Simulation summary

According to DFT (r2SCAN), a neutral missing O atom in BaTi2O5 (space group C2, no. 5) (4c site (0.04, 0.02, 0.71), under O-rich conditions) has a unrelaxed formation energy of 6.06 eV.

According to DFT (r2SCAN), a neutral missing Bi atom in LaBiO4 (space group P21/c, no. 14) (at the Bi-rich extreme) has a unrelaxed formation energy of 11.56 eV and a change of net moment of 1 μB.

At the DFT (r2SCAN) level, a neutral missing In atom in ordered In0.5Ga0.5N (space group I-42d, no. 122) (at the In-rich extreme) shows a unrelaxed formation energy of 6.56 eV and a change of net moment of 3 μB.

According to DFT (r2SCAN), a neutral missing Ga atom in Sr3Ga3SbSi2O14 (space group P321, no. 150) (at the Ga-rich extreme) has a unrelaxed formation energy of 11.05 eV and a change of net moment of 1 μB.

According to DFT (r2SCAN), a neutral missing S atom in Cu3V4S8 (space group Cm, no. 8) (Wyckoff 2a, (x, y, z) = (0.09, 0, 0.79), S-rich chemical potentials) has a unrelaxed formation energy of 2.94 eV and a change of net moment of 2 μB.

According to r2SCAN+rVV10, a neutral missing Zn atom in ordered Hg0.25Zn0.75Se (space group Pmn21, no. 31) (Wyckoff 2a, (x, y, z) = (0, 0.83, 0.49), Zn-rich chemical potentials) has a unrelaxed formation energy of 3.70 eV.

At the DFT (r2SCAN) level, a neutral Ag vacancy in Ca6AgAu2 (space group Immm) (site 2a at 0 0 0, Ag-rich) shows a unrelaxed formation energy of 0.82 eV and a change of net moment of 0.0 μB.

According to DFT (r2SCAN), a neutral missing Y atom in YCo12B6 (space group R-3m, no. 166) (at the Y-rich extreme) has a unrelaxed formation energy of 5.70 eV and a change of net moment of 3.1 μB.

According to DFT (r2SCAN), a neutral missing Ru atom in Ru2Si (space group Pnma, no. 62) (4c site (0.17, 0.25, 0.57), under Ru-rich conditions) has a unrelaxed formation energy of 1.94 eV and a change of net moment of 0.0 μB.

According to DFT (r2SCAN), a neutral missing Ca atom in Ba3CaIr2O9 (space group C2/c, no. 15) (at the Ca-rich extreme) has a unrelaxed formation energy of 7.65 eV and a change of net moment of 0.0 μB.

At the DFT (r2SCAN) level, a neutral missing Cu atom in CuCrSe2 (space group R3m, no. 160) (at the Cu-rich extreme) shows a unrelaxed formation energy of -0.14 eV.

At the DFT (r2SCAN) level, a neutral missing Fe atom in Fe4Al3B2 (space group P4/mmm, no. 123) (under Fe-rich conditions, 4j site with fractional coordinates 0.32, 0.32, 0) shows a unrelaxed formation energy of 1.58 eV and a change of net moment of 0.6 μB.

At the DFT (r2SCAN) level, a neutral missing Y atom in YFe4Si2 (space group Pnnm, no. 58) (at the Y-rich extreme) shows a unrelaxed formation energy of 4.60 eV and a change of net moment of -0.2 μB.

According to DFT (r2SCAN), a neutral Cu vacancy in Cu2MnSiSe4 (space group Pmn21) (Cu-rich) has a unrelaxed formation energy of 0.42 eV.

According to DFT (r2SCAN), a neutral missing O atom in SbO(AsO4) (space group P212121, no. 19) (Wyckoff 4a, (x, y, z) = (0.18, 0.61, 0.25), O-rich chemical potentials) has a unrelaxed formation energy of 3.19 eV and a change of net moment of 0.0 μB.

At the DFT (r2SCAN) level, a neutral missing In atom in YCuIn (space group P-62m, no. 189) (at the In-rich extreme) (remark: ends as Cu on In's site beside a vacancy of Cu) shows a unrelaxed formation energy of 2.57 eV and a change of net moment of 0.0 μB.

At the r2SCAN+rVV10 level, a neutral missing P atom in CuIn2PSe2 (space group I-4m2, no. 119) (at the P-rich extreme) shows a unrelaxed formation energy of 2.81 eV.

According to DFT (r2SCAN), a neutral Si vacancy in VSiP (space group C2/m) (Si-rich) has a unrelaxed formation energy of 1.27 eV and a change of net moment of 0.0 μB.

At the DFT (r2SCAN) level, a neutral Pd vacancy in Sr2Pd (space group Pnma) (Pd-rich) shows a unrelaxed formation energy of 1.89 eV and a change of net moment of 0.0 μB.

At the DFT (r2SCAN) level, a neutral missing O atom in CuNb13O33 (space group C2/m, no. 12) (Wyckoff position 4i (0.03, 0, 0.62), O-rich limit) shows a unrelaxed formation energy of 6.15 eV.

According to DFT (r2SCAN), a neutral missing Ge atom in ZrGe2 (space group Cmcm, no. 63) (4c site (0, 0.75, 0.25), under Ge-rich conditions) has a unrelaxed formation energy of 1.14 eV and a change of net moment of 0.0 μB.

According to DFT (r2SCAN), a neutral missing N atom in antiperovskite Mn3RhN (space group Pm-3m, no. 221) (at the N-rich extreme) has a unrelaxed formation energy of 1.72 eV and a change of net moment of 0.0 μB.

According to DFT (r2SCAN), a neutral missing O atom in bilayer ruthenate Ca3Ru2O7 (Wyckoff position 8b (0.12, 0.45, 0.85), in the O-rich limit) has a unrelaxed formation energy of 4.41 eV and a change of net moment of 0.0 μB.

According to DFT (r2SCAN), a neutral missing Fe atom in Fe2AlB2 MAB phase (at the Fe-rich extreme) has a unrelaxed formation energy of 1.78 eV and a change of net moment of -3.8 μB.

According to DFT (r2SCAN), a neutral missing Ca atom in Ca2Cu9Zn3 (space group C222, no. 21) (at the Ca-rich extreme) has a unrelaxed formation energy of 2.60 eV and a change of net moment of 0.0 μB.

At the DFT (r2SCAN) level, a neutral missing Ag atom in wurtz-stannite Ag2CdSiS4 (at the Ag-rich extreme) shows a unrelaxed formation energy of 1.06 eV.

At the DFT (r2SCAN) level, a neutral missing Ba atom in Ba4HfO6 (space group R-3c, no. 167) (Wyckoff 6a, (x, y, z) = (0, 0, 0.25), Ba-rich chemical potentials) shows a unrelaxed formation energy of 7.83 eV.

At the DFT (r2SCAN) level, a neutral N vacancy in InHf3N2 (space group P63/mmc) (N-rich) shows a unrelaxed formation energy of 3.95 eV.

According to r2SCAN+rVV10, a neutral missing Se atom in ordered GeSe0.5S0.5 (space group R3m, no. 160) (at the Se-rich extreme) has a unrelaxed formation energy of 2.61 eV and a change of net moment of 0.0 μB.

According to r2SCAN+rVV10, a neutral missing O atom in C4H4O2N2 (space group P-1, no. 2) (Wyckoff position 2i (0.3, 0.56, 0.82), O-rich limit) has a unrelaxed formation energy of 5.63 eV and a change of net moment of 0.0 μB.

At the DFT (r2SCAN) level, a neutral missing Zr atom in Zr5Ge3 (space group P63/mcm, no. 193) (Wyckoff position 4d (1/3, 2/3, 0), Zr-rich conditions) shows a unrelaxed formation energy of 2.76 eV and a change of net moment of 0.0 μB.

At the DFT (r2SCAN) level, a neutral missing vanadium atom in A15 V3Co (at the V-rich extreme) shows a unrelaxed formation energy of 3.54 eV and a change of net moment of 0.0 μB.